With r2SCAN+rVV10, we obtain for tetragonal Ba₃EuBr₈ (#139) a distance to the convex hull of 31 meV/atom, an E_coh per atom of 4.21 eV atom⁻¹ and a ρ_calc of 4.60 g/cm^3.
With r2SCAN+rVV10, we obtain for C12H8Ag2N8O6 (C2/c) a distance to the convex hull of 487 meV/atom, an E_coh per atom of 4.83 eV atom⁻¹ and a ρ_calc of 2.60 g/cm^3.
With r2SCAN+U, we obtain for rhombohedral Na₆NpO₆ (#148) a distance to the convex hull of 0.0 meV/atom and a ρ_calc of 4.34 g/cm^3.
Calculations on SrCaZr8(PO4)12 (P-1) with r2SCAN meta-GGA yield a distance to the convex hull of 1 meV/atom, an E_coh per atom of 6.26 eV atom⁻¹ and a ρ_calc of 3.22 g/cm^3.
With r2SCAN+rVV10, we obtain for Rb2SrCl4 (Pbam) a distance to the convex hull of 19 meV/atom, an E_coh per atom of 3.82 eV atom⁻¹ and a ρ_calc of 2.85 g/cm^3.
With r2SCAN meta-GGA, we obtain for tetragonal Ba₂HfTiN₄ (#99) a distance to the convex hull of 6 meV/atom, an E_coh per atom of 5.83 eV atom⁻¹, a ρ_calc of 6.83 g/cm^3 and an E_form (SOC) of -1.544 eV atom⁻¹.
With r2SCAN+U+rVV10, we obtain for triclinic MnI₂F (#2) a distance to the convex hull of 128 meV/atom and a ρ_calc of 4.43 g/cm^3.
Calculations on Sr3Ga2P4 (C2/c) with r2SCAN meta-GGA yield a distance to the convex hull of 0.0 meV/atom, an E_coh per atom of 3.79 eV atom⁻¹ and a ρ_calc of 3.89 g/cm^3. When it is measured, the density is 3.931 g/cm³ (monoclinic, single crystal, 200 K, X-ray density).
With r2SCAN meta-GGA, we obtain for monoclinic Li₂MgNpS₄ (#10) a distance to the convex hull of 5 meV/atom, an E_coh per atom of 4.33 eV atom⁻¹, a ρ_calc of 4.33 g/cm^3 and an E_form (SOC) of -1.698 eV atom⁻¹.
With r2SCAN meta-GGA, we obtain for trigonal LaNb₇O₁₉ (#150) a distance to the convex hull of 0.0 meV/atom, an E_coh per atom of 6.82 eV atom⁻¹ and a ρ_calc of 5.33 g/cm^3.
With r2SCAN+U, we obtain for trigonal BaMnIrO₆ (#149) a distance to the convex hull of 0.0 meV/atom, a ρ_calc of 6.13 g/cm^3 and an E_form (SOC) of -1.809 eV atom⁻¹.
With r2SCAN+U, we obtain for LuMnF6 (I4/mmm) a distance to the convex hull of 67 meV/atom and a ρ_calc of 4.26 g/cm^3.
Calculations on Bi2MoO6 (Pbca) with r2SCAN meta-GGA yield a distance to the convex hull of 56 meV/atom, an E_coh per atom of 4.72 eV atom⁻¹, a ρ_calc of 8.41 g/cm^3 and an E_form (SOC) of -1.582 eV atom⁻¹. In experiments on Bi2MoO6 (γ, Pca21), the density is 8.26 g/cm³ (observed density).
With r2SCAN meta-GGA, we obtain for orthorhombic SrAg₂PuF₈ (#47) a distance to the convex hull of 32 meV/atom, an E_coh per atom of 4.55 eV atom⁻¹, a ρ_calc of 6.27 g/cm^3 and an E_form (SOC) of -3.073 eV atom⁻¹.
With r2SCAN+rVV10, we obtain for monoclinic C₂O₂Cl₄ (#14) a distance to the convex hull of 91 meV/atom, an E_coh per atom of 3.92 eV atom⁻¹ and a ρ_calc of 2.07 g/cm^3.
With r2SCAN meta-GGA, we obtain for tetragonal RaZn₂As₂ (#139) a distance to the convex hull of 7 meV/atom, an E_coh per atom of 2.80 eV atom⁻¹, a ρ_calc of 7.02 g/cm^3 and an E_form (SOC) of -0.769 eV atom⁻¹.
Calculations on tetragonal Tl₂GeIBrCl₂ (#107) with r2SCAN+rVV10 yield a distance to the convex hull of 30 meV/atom, an E_coh per atom of 2.93 eV atom⁻¹, a ρ_calc of 5.62 g/cm^3 and an E_form (SOC) of -0.829 eV atom⁻¹.
With r2SCAN+U+rVV10, we obtain for orthorhombic trivanadium heptoxide (V₃O₇) (#59) a distance to the convex hull of 43 meV/atom and a ρ_calc of 3.65 g/cm^3. As measured, V3O7 (C2/c) has a density of 3.58 g/cm³.
Calculations on tetragonal phosphonium bromide (PH₄Br) (#129) with r2SCAN+rVV10 yield a distance to the convex hull of 0.0 meV/atom, an E_coh per atom of 2.62 eV atom⁻¹ and a ρ_calc of 2.50 g/cm^3. As measured, it has a density of 2.38 g/cm³.
With r2SCAN+rVV10, we obtain for TlAgGeSe3 (P21/m) a distance to the convex hull of 42 meV/atom, an E_coh per atom of 3.25 eV atom⁻¹, a ρ_calc of 6.50 g/cm^3 and an E_form (SOC) of -0.274 eV atom⁻¹.
Calculations on tetragonal C₂O₅F₂ (#92) with r2SCAN+rVV10 yield a distance to the convex hull of 286 meV/atom, an E_coh per atom of 4.48 eV atom⁻¹ and a ρ_calc of 2.23 g/cm^3.
With r2SCAN+rVV10, we obtain for monoclinic C₉H₁₀BF₃N₃P (#4) a distance to the convex hull of 285 meV/atom, an E_coh per atom of 4.85 eV atom⁻¹ and a ρ_calc of 1.58 g/cm^3.
With r2SCAN meta-GGA, we obtain for BaSr2UO6 (Pc) a distance to the convex hull of 11 meV/atom, an E_coh per atom of 6.15 eV atom⁻¹, a ρ_calc of 6.38 g/cm^3 and an E_form (SOC) of -3.366 eV atom⁻¹.
With r2SCAN meta-GGA, we obtain for Rb3CmO4 (P2/c) a distance to the convex hull of 0.0 meV/atom, an E_coh per atom of 4.14 eV atom⁻¹, a ρ_calc of 5.88 g/cm^3, a M_tot of 5 μB per formula unit and an E_form (SOC) of -2.014 eV atom⁻¹.